Calculated properties

Within r2SCAN, AgPd9Hf2 (space group P4/mmm) is found to have a unit cell volume (Z = 1) of 188.8 Å³.

Ga3Nb (space group I4/mmm) was studied in PBE, where its unit cell volume (8 atoms) equals 128.7 Å³ and its volume per atom equals 16.09 Å³.